We ran r2SCAN+rVV10 on triclinic C6H7NO2 (#2) and found that its EFG Vzz (N) is -8.28 ×10²¹ V/m², its ηQ(N) is 0.24, its magnitude of CQ(N) is 4.09 MHz and its highest pure quadrupole resonance frequency of nitrogen is 3.32 MHz.

When monoclinic GeInTe3 (#11) is calculated with r2SCAN+rVV10, the EFG Vzz (In) is -7.82 ×10²¹ V/m², the ηQ(In) is 0.39, the magnitude of CQ(In) is 146 MHz, the highest pure quadrupole resonance frequency of indium is 24.0 MHz, the EFG Vzz (Ge) is 0.85 ×10²¹ V/m² and the ηQ(Ge) is 0.19.

We ran DFT-r2SCAN on orthorhombic Al5Pt4Sr2 (#69) and found that its EFG Vzz (Sr) is -4.14 ×10²¹ V/m², its ηQ(Sr) is 0.50, its magnitude of CQ(Sr) is 30.5 MHz and its highest pure quadrupole resonance frequency of strontium is 4.98 MHz.

We ran DFT-r2SCAN on tetragonal Al3V2 (#83) and found that its EFG Vzz (V) is 2.78 ×10²¹ V/m², its ηQ(V) is 0.42, its magnitude of CQ(V) is 3.49 MHz and its highest pure quadrupole resonance frequency of vanadium is 0.735 MHz.

When Sr4Ni (Cmce) is calculated with r2SCAN+rVV10, the EFG Vzz (Ni) is 1.06 ×10²¹ V/m², the ηQ(Ni) is 0.23, the magnitude of CQ(Ni) is 4.16 MHz and the highest pure quadrupole resonance frequency of nickel is 2.10 MHz.

When monoclinic Bi3CaO13P3 (#11) is calculated with DFT-r2SCAN, the EFG Vzz (Ca) is -2.74 ×10²¹ V/m², the ηQ(Ca) is 0.87, the magnitude of CQ(Ca) is 2.71 MHz and the highest pure quadrupole resonance frequency of calcium is 0.533 MHz.

We ran DFT-r2SCAN on trigonal AtKO6Pt (#149) and found that its EFG Vzz (K) is -2.56 ×10²¹ V/m², its ηQ(K) is 0.00, its magnitude of CQ(K) is 3.73 MHz, its highest pure quadrupole resonance frequency of potassium is 1.86 MHz, its EFG Vzz (At) is 21.1 ×10²¹ V/m² and its ηQ(At) is 0.00.

We ran r2SCAN+rVV10 on monoclinic C8H13F2N3O3S (#4) and found that its EFG Vzz (S) is -26.2 ×10²¹ V/m², its ηQ(S) is 0.54, its magnitude of CQ(S) is 43.9 MHz and its highest pure quadrupole resonance frequency of sulfur is 23.0 MHz.